First-principles data

At the DFT-r2SCAN level, WO3 (Cmcm) shows an average partial charge on tungsten by Bader partitioning of 3.19 e and an average partial charge on oxygen by Bader partitioning of -1.06 e.

According to DFT-r2SCAN, Zr5Bi (Cmmm) has a volume of 23.3 Å^3/atom.